r2SCAN run on Sc₂Y₃AlN₆ (Cmmm) finished: theoretical minimum direct band gap = 0.840 eV
r²SCAN with HSE06 band edges run on ordered inverse spinel MgGa₂O₄ (P4₁22), Oᵢ (remark: further charges may be stable) finished: 300 K emission peak width (FWHM) for capture of a CBM electron by the +1 charge state = 0.82 eV
r2SCAN run on Sc₃In₅ (Cmmm) finished: B0 = 69 GPa
MN15-L run on C₂₀H₁₄F₄O₄ (P-1), at 0.5 GPa finished: theoretical minimum direct band gap = 2.754 eV
HSE06+D3(BJ) run on C₁₂H₁₆CdN₂O₈ (C2/m) finished: theoretical bandgap = 4.90 eV
PBEsol+DMFT run on MnNi₅Al₄ (P4/mmm) finished: long-time d-shell moment in the paramagnet (maximum over sites) = 3.535 μ_B, max. d-shell μ_inst = 3.689 μ_B
r2SCAN run on Sc₄SbSe₂S (P2/m) finished: volume-normalized absorption cross section of a small nanosphere in water (400–700 nm) = 20 μm²/μm³, volume-normalized absorption cross section of a small nanosphere in water (700–1350 nm) = 13 μm²/μm³
SCAN run on Cs2SrSe2O8 (R-3m) finished: theoretical bandgap = 4.81 eV
LDA run on BaO (P4₂/mnm) finished: theoretical bandgap = 1.46 eV; vs experiment: BaO (NaCl structure, Fm-3m): band gap 3.98 eV (2 K, direct, at X)
r²SCAN+rVV10 run on PbZn₄SnO₄ (P1) finished: B0 = 76 GPa
HSE06+D3 run on PtSeS (P2/m), P2/m order with 58% unlike pairs finished: volume per atom = 20.5 Å³ per atom
r2SCAN run on β-quartz GeO₂ (P6₂22) finished: nearest-neighbour bond length d(Ge–O) = 1.73 Å
HSE06 run on LaCuNb2O7Br (P4/mmm) finished: theoretical smallest direct gap = 1.82 eV
r²SCAN with HSE06 band edges run on MgZn3Se4 (P-43m), interstitial Se, in the growth that favours it most (remark: further charges may be stable) finished: defect formation enthalpy with the Fermi energy at midgap = 2.00 eV
r2SCAN run on K₃LiIr₂O₉ (P6₃/mmc) finished: highest spin moment in any atom-centred sphere = 0.55 μ_B, stabilization energy of the best altermagnetic state over the best competing magnetic state = -59 meV per magnetic atom
r²SCAN+U run on Cs2Ni2W3O12 (P213), temperature: 200 (remark: without scattering by spins) finished: largest eigenvalue of κ_lat (r2SCAN+U, phonon BTE, T = 200 K) = 0.88 W m-1 K-1, orientation-averaged κph at 200 K with all elements monoisotopic (Boltzmann transport, r2SCAN with a Hubbard U correction) = 0.88 W m-1 K-1, lattice thermal conductivity along the a axis at 200 K from the Boltzmann transport equation with r2SCAN+U = 0.88 W m-1 K-1, r2SCAN+U phonon thermal conductivity in the b direction at 200 K from the Boltzmann transport equation = 0.88 W m-1 K-1, κph ∥ c (200 K, BTE, r2SCAN with Hubbard U) = 0.88 W m-1 K-1
HLE17 run on Cu3Au-type MnPt₃, -1.6% biaxial strain in the (110) plane finished: theoretical bandgap = 0.00 eV
HSE06 run on amorphous ZrO2, Pd on Zr's site, mean over sites (remark: this method missed its lab check; a learned potential made the glass) finished: E_vert(-1→-2) referenced to the valence band maximum = 3.45 eV, vertical transition level (-1 → -2), depth below the conduction band minimum = 1.76 eV, E_vert(-2→-1) referenced to the valence band maximum = 0.76 eV, vertical transition level (-2 → -1), depth below the conduction band minimum = 4.45 eV, E_vert(-3→-2) referenced to the valence band maximum = 2.13 eV, vertical transition level (-3 → -2), depth below the conduction band minimum = 3.08 eV
HSE06 run on LaMg2NbN4 (Pmn21), C on N's site, site 2a at 0 0.14 0.53 (remark: further charges may be stable) finished: (3+/0) level relative to the valence band maximum = 1.16 eV, (3+/0) level's depth below the conduction band minimum = 2.34 eV, (0/-) level relative to the valence band maximum = 1.37 eV, (0/-) level's depth below the conduction band minimum = 2.14 eV
r2SCAN run on Sc₇As₃ (P6₃mc) finished: DOS at EF = 0.47 per eV per atom
r²SCAN shifted to the HSE06 gap run on K₃Sr₂RuO₆ (C2/m) finished: static refractive index n(0) = 1.97, high-frequency dielectric constant = 3.87, real part of the complex refractive index at 589 nm = 2.05, long-wavelength refractive-index anisotropy = 0.053, birefringence Δn at 589 nm = 0.067, constringence = 13
PBEsol run on NaUF₆ (R-3) finished: frequency of the lowest Γ-point optical mode (negative values denote imaginary frequencies) = -62.09 cm-1
r2SCAN run on Pb₂CdTeO₆ (C2/c), at 300 K finished: grain-interior phonon thermal conductivity parallel to a at 100 nm grain size = 1.0 W m-1 K-1, lattice contribution to the thermal conductivity along b within one grain of size 100 nm = 1.1 W m-1 K-1, single-grain lattice thermal conductivity κl (c axis, 100 nm grain) = 1.2 W m-1 K-1
HSE06 run on NaDySe2 (R-3m), holes finished: maximum S²σ/τ at 300 K for abs(S) ≥ 100 μV/K = 13 ×10¹⁰ W/(m K² s)